Computed values

At the a learned potential (on structures that it relaxed and DFT didn't) level, cubic praseodymium sesquioxide (ion: H, by: interstitial, directions: 3) shows an E$_{m}$ (H_i, 3D, MLIP) of 0.88 eV.